Computed values

Q: What does r²SCAN give for Ca3Ag6Sn5 (Immm)?
A: The energy above hull is 11 meV/atom, the cohesive energy is 3.19 eV/atom, the states at Fermi level is 0.39 per eV per atom, the unenhanced Sommerfeld coefficient is 12.9 mJ/(mol K²), the density is 6.97 g/cm³ and the formation energy with spin-orbit coupling is -0.353 eV/atom.

Task: estimate the r²SCAN+rVV10 result for Co2Se2BrCl (Pmm2).
Answer: energy above hull 112 meV/atom, cohesive energy 3.52 eV/atom, states at Fermi level 0.16 per eV per atom, unenhanced Sommerfeld coefficient 2.28 mJ/(mol K²) and density 5.44 g/cm³

Task: estimate the r²SCAN result for Sr3Mg2Ga9 (Immm, No. 71).
Answer: energy above hull 48 meV/atom, cohesive energy 2.88 eV/atom, states at Fermi level 0.33 per eV per atom, unenhanced Sommerfeld coefficient 11.1 mJ/(mol K²) and density 5.16 g/cm³

Task: estimate the r²SCAN result for Ag2Zn4Al5 (Pbam, No. 55).
Answer: energy above hull 96 meV/atom, cohesive energy 2.62 eV/atom, states at Fermi level 0.27 per eV per atom, unenhanced Sommerfeld coefficient 6.9 mJ/(mol K²) and density 5.73 g/cm³

Q: What does r²SCAN give for Ba5AgSi2 (I4/mcm)?
A: The energy above hull is 51 meV/atom, the cohesive energy is 3.15 eV/atom, the states at Fermi level is 0.66 per eV per atom, the unenhanced Sommerfeld coefficient is 12.32 mJ/(mol K²) and the density is 4.47 g/cm³.

Task: estimate the r²SCAN result for Au2P3 (C2/m, No. 12).
Answer: energy above hull 0.0 meV/atom, cohesive energy 3.57 eV/atom, states at Fermi level 0.015 per eV per atom, unenhanced Sommerfeld coefficient 0.20 mJ/(mol K²), density 8.42 g/cm³ and formation energy with spin-orbit coupling -0.164 eV/atom
Measurements on it find a formation enthalpy of -23.3 kcal/mol (298 K).

Task: estimate the r²SCAN result for YMg5Rh (Cmcm, No. 63).
Answer: energy above hull 0.0 meV/atom, cohesive energy 2.88 eV/atom, states at Fermi level 0.41 per eV per atom, unenhanced Sommerfeld coefficient 6.79 mJ/(mol K²) and density 3.42 g/cm³

Task: estimate the r²SCAN result for NiPt12Cu6 (R-3, No. 148).
Answer: energy above hull 34 meV/atom, cohesive energy 5.18 eV/atom, states at Fermi level 0.74 per eV per atom, unenhanced Sommerfeld coefficient 33.2 mJ/(mol K²), density 17.36 g/cm³ and formation energy with spin-orbit coupling -0.114 eV/atom

Task: estimate the r²SCAN result for NaSr3PdO6 (R-3c, No. 167).
Answer: energy above hull 0.0 meV/atom, cohesive energy 4.64 eV/atom, states at Fermi level 0.41 per eV per atom, unenhanced Sommerfeld coefficient 10.7 mJ/(mol K²) and density 5.29 g/cm³

Q: What does r²SCAN give for Mg2PdAg5 (Pbam, No. 55)?
A: The energy above hull is 27 meV/atom, the cohesive energy is 2.95 eV/atom, the states at Fermi level is 0.31 per eV per atom, the unenhanced Sommerfeld coefficient is 5.84 mJ/(mol K²) and the density is 8.49 g/cm³.

Task: estimate the r²SCAN result for Pd4Cu3 (C2/m, No. 12).
Answer: energy above hull 90 meV/atom, cohesive energy 4.03 eV/atom, states at Fermi level 0.67 per eV per atom, unenhanced Sommerfeld coefficient 11.06 mJ/(mol K²) and density 10.59 g/cm³

Q: What does r²SCAN give for LaIrSi3 (I4mm, No. 107)?
A: The energy above hull is 0.0 meV/atom, the cohesive energy is 5.91 eV/atom, the states at Fermi level is 0.31 per eV per atom, the unenhanced Sommerfeld coefficient is 3.60 mJ/(mol K²), the density is 7.60 g/cm³ and the formation energy with spin-orbit coupling is -0.891 eV/atom.
Measurements on LaIrSi3 (I4mm) find a Sommerfeld coefficient of 4.6 mJ/(mol K²) (normal state, heat capacity).

Task: estimate the r²SCAN result for ScMgPd2Ga2 (P-3m1).
Answer: energy above hull 48 meV/atom, cohesive energy 3.99 eV/atom, states at Fermi level 0.44 per eV per atom, unenhanced Sommerfeld coefficient 6.30 mJ/(mol K²) and density 6.97 g/cm³

Task: estimate the r²SCAN result for La3Th2UN6 (C2/m).
Answer: energy above hull 0.0 meV/atom, cohesive energy 6.49 eV/atom, states at Fermi level 0.34 per eV per atom, unenhanced Sommerfeld coefficient 9.7 mJ/(mol K²), density 9.64 g/cm³ and formation energy with spin-orbit coupling -1.685 eV/atom

Q: What does r²SCAN give for Pd5Te2 (C2/c)?
A: The energy above hull is 40 meV/atom, the cohesive energy is 3.84 eV/atom, the states at Fermi level is 0.37 per eV per atom, the unenhanced Sommerfeld coefficient is 6.02 mJ/(mol K²), the density is 10.25 g/cm³ and the formation energy with spin-orbit coupling is -0.253 eV/atom.

Q: What does r²SCAN give for Sc6FeCo5 (Immm, No. 71)?
A: The energy above hull is 48 meV/atom, the cohesive energy is 4.60 eV/atom, the states at Fermi level is 0.32 per eV per atom, the unenhanced Sommerfeld coefficient is 9.0 mJ/(mol K²) and the density is 5.48 g/cm³.

Task: estimate the r²SCAN result for Y2RuPd (P4/mmm, No. 123).
Answer: energy above hull 43 meV/atom, cohesive energy 5.28 eV/atom, states at Fermi level 0.46 per eV per atom, unenhanced Sommerfeld coefficient 4.36 mJ/(mol K²) and density 7.85 g/cm³

Task: estimate the r²SCAN result for TiRhIrIn (F-43m, No. 216).
Answer: energy above hull 70 meV/atom, cohesive energy 5.59 eV/atom, states at Fermi level 0.51 per eV per atom, unenhanced Sommerfeld coefficient 4.84 mJ/(mol K²), density 12.11 g/cm³ and formation energy with spin-orbit coupling -0.670 eV/atom

Q: What does r²SCAN give for MgPdPt14 (P4/mmm, No. 123)?
A: The energy above hull is 15 meV/atom, the cohesive energy is 5.50 eV/atom, the states at Fermi level is 1.47 per eV per atom, the unenhanced Sommerfeld coefficient is 55.4 mJ/(mol K²), the density is 19.51 g/cm³ and the formation energy with spin-orbit coupling is -0.160 eV/atom.

Task: estimate the r²SCAN result for La2Mg12Ag5 (R-3m, No. 166).
Answer: energy above hull 28 meV/atom, cohesive energy 2.41 eV/atom, states at Fermi level 0.53 per eV per atom, unenhanced Sommerfeld coefficient 23.9 mJ/(mol K²) and density 4.35 g/cm³

Q: What does r²SCAN+rVV10 give for Ag2Te2S (C2/m, No. 12)?
A: The energy above hull is 72 meV/atom, the cohesive energy is 2.88 eV/atom, the states at Fermi level is 0.38 per eV per atom, the unenhanced Sommerfeld coefficient is 4.50 mJ/(mol K²), the density is 6.25 g/cm³ and the formation energy with spin-orbit coupling is 0.008 eV/atom.

Q: What does r²SCAN+rVV10 give for FeZrTe2 (Pmna, No. 53)?
A: The energy above hull is 171 meV/atom, the cohesive energy is 4.60 eV/atom, the states at Fermi level is 0.48 per eV per atom, the unenhanced Sommerfeld coefficient is 4.52 mJ/(mol K²), the density is 6.51 g/cm³ and the formation energy with spin-orbit coupling is -0.614 eV/atom.

Task: estimate the r²SCAN result for Ti2PtCu (P21/m, No. 11).
Answer: energy above hull 37 meV/atom, cohesive energy 5.31 eV/atom, states at Fermi level 0.54 per eV per atom, unenhanced Sommerfeld coefficient 5.04 mJ/(mol K²), density 9.93 g/cm³ and formation energy with spin-orbit coupling -0.577 eV/atom

Task: estimate the r²SCAN result for ZrNbSi (I4/mmm, No. 139).
Answer: energy above hull 6 meV/atom, cohesive energy 6.40 eV/atom, states at Fermi level 0.45 per eV per atom, unenhanced Sommerfeld coefficient 3.18 mJ/(mol K²) and density 6.48 g/cm³

Q: What does r²SCAN give for Mg2Rh12P7 (P-6, No. 174)?
A: The energy above hull is 32 meV/atom, the cohesive energy is 5.21 eV/atom, the states at Fermi level is 0.39 per eV per atom, the unenhanced Sommerfeld coefficient is 19.5 mJ/(mol K²) and the density is 8.50 g/cm³.

Q: What does r²SCAN give for Cr6AlSn (R-3)?
A: The energy above hull is 163 meV/atom, the cohesive energy is 3.38 eV/atom, the states at Fermi level is 0.53 per eV per atom, the unenhanced Sommerfeld coefficient is 9.92 mJ/(mol K²), the density is 6.07 g/cm³ and the formation energy with spin-orbit coupling is 0.092 eV/atom.

Task: estimate the r²SCAN result for copper(III) oxide (Cu2O3) (Cmmm, No. 65).
Answer: energy above hull 79 meV/atom, cohesive energy 3.81 eV/atom, states at Fermi level 0.22 per eV per atom, unenhanced Sommerfeld coefficient 2.55 mJ/(mol K²) and density 5.89 g/cm³

Task: estimate the r²SCAN result for Ba5Mg3 (P4/mmm, No. 123).
Answer: energy above hull 8 meV/atom, cohesive energy 1.96 eV/atom, states at Fermi level 0.89 per eV per atom, unenhanced Sommerfeld coefficient 16.72 mJ/(mol K²) and density 3.23 g/cm³

Task: estimate the r²SCAN result for V2PdC (R-3m, No. 166).
Answer: energy above hull 28 meV/atom, cohesive energy 5.74 eV/atom, states at Fermi level 0.68 per eV per atom, unenhanced Sommerfeld coefficient 6.44 mJ/(mol K²) and density 7.78 g/cm³

Q: What does r²SCAN give for Cu6MnWSe8 (P-4m2, No. 115)?
A: The energy above hull is 10 meV/atom, the cohesive energy is 3.80 eV/atom, the states at Fermi level is 0.23 per eV per atom, the unenhanced Sommerfeld coefficient is 8.6 mJ/(mol K²), the density is 5.96 g/cm³ and the formation energy with spin-orbit coupling is -0.367 eV/atom.

Q: What does r²SCAN give for Nd2MgCu2 (P4/mbm, No. 127)?
A: The energy above hull is 0.0 meV/atom, the states at Fermi level is 0.88 per eV per atom, the unenhanced Sommerfeld coefficient is 10.40 mJ/(mol K²) and the density is 6.28 g/cm³.

Task: estimate the r²SCAN result for Ca2ZnGe2 (C2/m, No. 12).
Answer: energy above hull 41 meV/atom, cohesive energy 3.32 eV/atom, states at Fermi level 0.13 per eV per atom, unenhanced Sommerfeld coefficient 1.55 mJ/(mol K²) and density 4.37 g/cm³